DFT results

LiZn$_{4}$P$_{3}$ in No. 166; DFT-r2SCAN; E$_{hull}$ 31 meV atom⁻¹; cohesive energy 2.59 eV atom⁻¹; density 4.32 g/cm^3
NaCaBeF$_{5}$ in No. 15; DFT-r2SCAN; E$_{hull}$ 63 meV atom⁻¹; cohesive energy 5.04 eV atom⁻¹; density 2.56 g/cm^3
C$_{14}$H$_{14}$O$_{4}$ in No. 2; r2SCAN+rVV10; E$_{hull}$ 222 meV atom⁻¹; cohesive energy 4.99 eV atom⁻¹; density 1.49 g/cm^3
Cs2NaBi in Cmcm; r2SCAN+rVV10; E$_{hull}$ 14 meV atom⁻¹; cohesive energy 1.82 eV atom⁻¹; density 4.21 g/cm^3; formation energy per atom including spin-orbit coupling -0.515 eV atom⁻¹
Mg$_{4}$VO$_{5}$ in No. 87; r2SCAN+U; E$_{hull}$ 12 meV atom⁻¹; density 3.99 g/cm^3
C$_{10}$H$_{12}$S$_{4}$ in No. 2; r2SCAN+rVV10; E$_{hull}$ 165 meV atom⁻¹; cohesive energy 4.50 eV atom⁻¹; density 1.60 g/cm^3
CmOAt in No. 129; r2SCAN+rVV10; E$_{hull}$ 0.0 meV atom⁻¹; density 10.11 g/cm^3; total moment μ$_{tot}$ 0.00 μB per formula unit; formation energy per atom including spin-orbit coupling -2.648 eV atom⁻¹
Li$_{2}$CuAt$_{3}$ in No. 9; r2SCAN+rVV10; E$_{hull}$ 43 meV atom⁻¹; density 5.88 g/cm^3; formation energy per atom including spin-orbit coupling -0.609 eV atom⁻¹
Ba$_{2}$Ag$_{2}$CuMgF$_{14}$ in No. 15; DFT-r2SCAN; E$_{hull}$ 68 meV atom⁻¹; cohesive energy 3.97 eV atom⁻¹; density 5.18 g/cm^3
CsMnAs in No. 129; r2SCAN+rVV10; E$_{hull}$ 0.0 meV atom⁻¹; cohesive energy 3.11 eV atom⁻¹; density 5.16 g/cm^3
UGeMoO$_{6}$ in No. 102; r2SCAN+U; E$_{hull}$ 55 meV atom⁻¹; density 7.67 g/cm^3
Ba$_{2}$FeS$_{3}$ in No. 62; r2SCAN+rVV10; E$_{hull}$ 10 meV atom⁻¹; cohesive energy 4.94 eV atom⁻¹; density 4.50 g/cm^3
Ba$_{3}$MgTc$_{2}$O$_{9}$ in No. 164; DFT-r2SCAN; E$_{hull}$ 0.0 meV atom⁻¹; cohesive energy 5.61 eV atom⁻¹; density 6.55 g/cm^3
AgVSe$_{2}$ in No. 57; DFT-r2SCAN; E$_{hull}$ 85 meV atom⁻¹; cohesive energy 3.74 eV atom⁻¹; density 6.21 g/cm^3
C8H10N2O2 in P21; r2SCAN+rVV10; E$_{hull}$ 231 meV atom⁻¹; cohesive energy 4.76 eV atom⁻¹; density 1.43 g/cm^3
Rb2RuF6 in P-3m1; DFT-r2SCAN; E$_{hull}$ 0.0 meV atom⁻¹; cohesive energy 4.06 eV atom⁻¹; density 4.40 g/cm^3
C$_{10}$H$_{10}$Cl$_{3}$MnN$_{2}$O in No. 2; r2SCAN+rVV10; E$_{hull}$ 205 meV atom⁻¹; cohesive energy 4.81 eV atom⁻¹; density 1.86 g/cm^3
C14H24N6O12S2Zn in P-1; r2SCAN+rVV10; E$_{hull}$ 158 meV atom⁻¹; cohesive energy 4.55 eV atom⁻¹; density 1.93 g/cm^3
C13H16N4PtS4 in P-1; r2SCAN+rVV10; E$_{hull}$ 233 meV atom⁻¹; cohesive energy 4.63 eV atom⁻¹; density 2.19 g/cm^3; formation energy per atom including spin-orbit coupling -0.018 eV atom⁻¹
thorium oxysulfide (ThOS) in No. 129; DFT-r2SCAN; E$_{hull}$ 0.0 meV atom⁻¹; cohesive energy 7.27 eV atom⁻¹; density 8.68 g/cm^3; formation energy per atom including spin-orbit coupling -3.357 eV atom⁻¹ [experiment: density = 8.78 g/cm³ (PbFCl type, X-ray density)]
Zn2InTaN4 in Pmn21; DFT-r2SCAN; E$_{hull}$ 0.0 meV atom⁻¹; cohesive energy 4.61 eV atom⁻¹; density 7.56 g/cm^3; formation energy per atom including spin-orbit coupling -0.550 eV atom⁻¹
thallium(I) trithiocarbonate (Tl$_{2}$CS$_{3}$) in No. 15; r2SCAN+rVV10; E$_{hull}$ 90 meV atom⁻¹; cohesive energy 3.74 eV atom⁻¹; density 6.04 g/cm^3; formation energy per atom including spin-orbit coupling -0.085 eV atom⁻¹ [experiment: Tl2CS3 (phase not stated): formation enthalpy = -87.9 kJ/mol (298 K)]
SrCaGa4O8 in Imm2; DFT-r2SCAN; E$_{hull}$ 12 meV atom⁻¹; cohesive energy 5.16 eV atom⁻¹; density 4.70 g/cm^3
C$_{14}$H$_{12}$O$_{10}$Pb$_{2}$S$_{2}$ in No. 14; r2SCAN+rVV10; E$_{hull}$ 176 meV atom⁻¹; cohesive energy 5.00 eV atom⁻¹; density 3.16 g/cm^3; formation energy per atom including spin-orbit coupling -0.566 eV atom⁻¹
C$_{15}$H$_{13}$Br$_{2}$CoN$_{5}$S in No. 2; r2SCAN+rVV10; E$_{hull}$ 319 meV atom⁻¹; cohesive energy 4.86 eV atom⁻¹; density 1.88 g/cm^3
Li$_{2}$CaGeSe$_{4}$ in No. 121; DFT-r2SCAN; E$_{hull}$ 19 meV atom⁻¹; cohesive energy 3.64 eV atom⁻¹; density 3.98 g/cm^3
FeSb$_{2}$Se$_{4}$ in No. 12; r2SCAN+rVV10; E$_{hull}$ 40 meV atom⁻¹; cohesive energy 3.32 eV atom⁻¹; density 5.75 g/cm^3; formation energy per atom including spin-orbit coupling -0.270 eV atom⁻¹
CrVO4 in P2/c; r2SCAN+U; E$_{hull}$ 46 meV atom⁻¹; density 4.81 g/cm^3
Tl$_{2}$Ag$_{2}$GeTe$_{4}$ in No. 42; r2SCAN+rVV10; E$_{hull}$ 0.0 meV atom⁻¹; cohesive energy 2.99 eV atom⁻¹; density 7.52 g/cm^3; formation energy per atom including spin-orbit coupling -0.163 eV atom⁻¹
SiPF in P3m1; r2SCAN+rVV10; E$_{hull}$ 81 meV atom⁻¹; cohesive energy 4.52 eV atom⁻¹; density 2.26 g/cm^3
Tl$_{2}$PbMnO$_{6}$ in No. 146; DFT-r2SCAN; E$_{hull}$ 112 meV atom⁻¹; cohesive energy 3.89 eV atom⁻¹; density 9.32 g/cm^3; formation energy per atom including spin-orbit coupling -1.115 eV atom⁻¹
BaMgAsF in No. 129; DFT-r2SCAN; E$_{hull}$ 0.0 meV atom⁻¹; cohesive energy 4.20 eV atom⁻¹; density 4.57 g/cm^3